PdMn (P4/mmm, #123) by DFT (LDA) => total magnetic moment 0.00 μB per formula unit
Fe5Co2Pt2Ni (P4mm) by DFT-PBEsol (remark: another spin order may be lower) => total magnetic moment 18.47 μB per formula unit
Pb5Ta2O8I4 (P1, #1) by r²SCAN+rVV10 => magnetic moment 0.00 μB/formula unit
CaMnPb (P-62m, #189) by DFT-r2SCAN => net magnetic moment 0.00 μB/formula unit